Calculated properties

Compound  Symmetry  Method  Remark  Result
LaPd2Au3  P6/mmm  r2SCAN  -  conventional cell volume 119.2 Å³; number of formula units Z 1; volume per atom 19.87 Å³
AlN  -  vdW-DF2  -  conventional cell volume (Z = 2) 44.44 Å³
Ti6MoWFe4  I4/mmm, No. 139  PBEsol  -  conventional cell volume 324.3 Å³; number of formula units Z 2
TaNbW2Te8  Pm, No. 6  PET-OMat-S (machine-learned potential)  doubtful: it relaxed to a cell whose proportions differ from the given one's by over 8%  conventional cell volume 329.8 Å³; number of formula units Z 1; volume per atom 27.48 Å³
La2PN  P4/mmm, No. 123  PET-OMAD-S (machine-learned potential)  -  conventional cell volume (Z = 1) 91.81 Å³
PtCu2Al  P4/mmm, No. 123  SCAN+rVV10  -  conventional cell volume 50.43 Å³; number of atoms in the cell 4
K3BrCl2  I4/mmm, No. 139  r2SCAN+rVV10  -  conventional cell volume (12 atoms) 382.7 Å³
iridarsenite (IrAs2)  P21/c, No. 14  PBEsol  -  conventional cell volume (12 atoms) 209.5 Å³; volume per atom 17.46 Å³
V3Fe2  P4/mmm, No. 123  PBEsol  -  conventional cell volume (Z = 2) 116.5 Å³
Au2ZnGeTe4  I-42m, No. 121  PET-MAD-S 1.6 (machine-learned potential)  -  conventional cell volume 480.8 Å³; number of formula units Z 2
zinc-blende AlP  F-43m  rVV10  -  conventional cell volume (8 atoms) 168.2 Å³
β-Ga2O3  -  optB88-vdW  -  conventional cell volume 216.9 Å³; number of atoms in the cell 20; volume per atom 10.84 Å³